First-principles data

Q: What does r2SCAN meta-GGA give for the (100) surface of Pd16B3 (space group C2/c)?
A: The surface energy is 1.73 J/m2.

Q: What does r2SCAN meta-GGA give for the (11-1) surface of Li3CuV4O12 (space group C2) (remark: perhaps lowered by a distortion)?
A: The surface energy is 0.55 J/m2.

Q: What does r2SCAN meta-GGA give for the (105) face of Fe2Co2Al (space group I4/mmm, No. 139)?
A: The surface energy is 2.47 J/m2.

Task: estimate the r2SCAN meta-GGA result for the (211) surface of Sr3PN (space group Pm-3m) (remark: perhaps lowered by a distortion).
Answer: surface energy 0.71 J/m2

Q: What does r2SCAN+rVV10 give for the (110) face of ZrO2 (space group Pca21, No. 29)?
A: The surface energy is 1.88 J/m2.
Measurements on ZrO2 (amorphous) find a mean surface energy of 0.7 J/m² (surface enthalpy, derived from calorimetric data).

Task: estimate the DFT-LDA result for the (110) surface of CaLa4Te5 (space group I4/mmm) (12.7 Å film) (remark: doubtful: it includes the strain energy of another functional's geometry).
Answer: surface energy 0.54 J/m2

Q: What does r2SCAN+rVV10 give for the (100) face of Zn2SnSiN4 (space group Pna21, No. 33)?
A: The surface energy is 1.96 J/m2.

Task: estimate the PET-MAD-S 1.6 (machine-learned potential) result for the (010) surface of TaNiP (space group Pnma) (5.3 Å film).
Answer: surface energy 2.28 J/m2

Q: What does r2SCAN meta-GGA give for the (114) face of YCo2B2C (space group I4/mmm, No. 139)?
A: The surface energy is 2.11 J/m2.

Task: estimate the r2SCAN meta-GGA result for the (10-11) face of Sc4AgGaAl2 (space group R-3m, No. 166) (terminated by a half-occupied layer of Ag, with Sc beneath).
Answer: surface energy 1.52 J/m2

Q: What does r2SCAN meta-GGA give for the (011) surface of SrHf15O31 (space group P1)?
A: The surface energy is 1.17 J/m2.

Q: What does r2SCAN meta-GGA give for the (121) face of FeIr4 (space group I4/m, No. 87)?
A: The surface energy is 2.41 J/m2.

Task: estimate the r2SCAN meta-GGA result for the (100) face of anhydrite (CaSO4).
Answer: surface energy 0.35 J/m2

Task: estimate the r2SCAN meta-GGA result for the (112) surface of SrMg2Pd2 (space group I4/mmm).
Answer: surface energy 0.84 J/m2

Q: What does r2SCAN meta-GGA give for the (20-25) surface of B6P (space group R-3m)?
A: The surface energy is 3.33 J/m2.

Task: estimate the r2SCAN meta-GGA result for the (210) face of Mn3GeB (space group Pm-3m, No. 221) (remark: perhaps lowered by a distortion).
Answer: surface energy 1.48 J/m2

Task: estimate the r2SCAN meta-GGA result for the (001) surface of CoPt2 (space group I41/amd) (11.4 Å film).
Answer: surface energy 2.35 J/m2

Q: What does r2SCAN+rVV10 give for the (011) face of InSn2As (space group Pmmn, No. 59)?
A: The surface energy is 0.73 J/m2.

Q: What does r2SCAN+rVV10 give for the (0001) face of InSiSe3 (space group R-3, No. 148)?
A: The surface energy is 0.14 J/m2.

Q: What does r2SCAN meta-GGA give for the (110) face of SrCaHgP2 (space group Cmc21, No. 36) (12.3 Å thick film)?
A: The surface energy is 0.98 J/m2.

Q: What does HISS give for the (010) face of CrPt5 (space group Cmmm, No. 65) (17.5 Å thick film) (remark: doubtful: it includes the strain energy of another functional's geometry)?
A: The surface energy is 1.92 J/m2.

Q: What does HSE06 hybrid DFT give for the (100) face of CoNi2Zn (space group I4/mmm, No. 139) (5.3 Å thick film) (remark: doubtful: it includes the strain energy of another functional's geometry)?
A: The surface energy is 1.38 J/m2.

Q: What does r2SCAN meta-GGA give for the (110) face of Cr2N (space group P21/c, No. 14)?
A: The surface energy is 1.86 J/m2.

Task: estimate the r2SCAN meta-GGA result for the (11-21) face of Nd2Cu3Zn3Ge3 (space group P-62m, No. 189).
Answer: surface energy 1.07 J/m2